Computed values

Compound  Symmetry  Theory  Result
NiAl<sub>3</sub>Ge<sub>3</sub>  Cmmm  r2SCAN  unit cell volume (28 atoms) 524.4 Å³
wurtzite tin carbide  P6<sub>3</sub>mc  PET-OMAD-S (machine-learned potential)  unit cell volume (4 atoms) 63.78 Å³
tetragonal BaO2  I4/mmm  PET-MAD-S 1.6 (machine-learned potential)  cell volume (6 atoms) 98.94 Å³; volume per atom 16.49 Å³
Ag<sub>3</sub>CuSe<sub>2</sub>  R32  PET-OMAD-S (machine-learned potential)  unit cell volume (hexagonal axes, 18 atoms) 364.2 Å³
Pb<sub>4</sub>Ta<sub>2</sub>O<sub>9</sub>  P3  r2SCAN  conventional cell volume 233.4 Å³; number of atoms in the cell 15; volume per atom 15.56 Å³
DyFeSi3  I4mm  r2SCAN  cell volume V 155.6 Å³; number of formula units Z 2
hexagonal close-packed iridium  -  GFN1-xTB (tight binding)  volume of the conventional unit cell 30.81 Å³; number of atoms in the cell 2
Cs<sub>2</sub>CdSnBr<sub>2</sub>Cl<sub>4</sub>  I4/mmm  r2SCAN  unit-cell volume (20 atoms) 668.9 Å³
CdZn3SSe3  P3m1  r2SCAN+D4  volume of the unit cell 184.7 Å³; number of formula units Z 1
Zn<sub>2</sub>PCl  P3m1  PET-OMat-S (machine-learned potential)  unit cell volume (4 atoms) 97.02 Å³; volume per atom 24.25 Å³
La<sub>3</sub>CuSiSe<sub>7</sub>  P6<sub>3</sub>  PBEsol  unit cell volume 589.8 Å³; number of formula units Z 2
Pm2Ti2O7  P21  r2SCAN  unit cell volume 539.0 Å³; number of formula units Z 4; volume per atom 12.25 Å³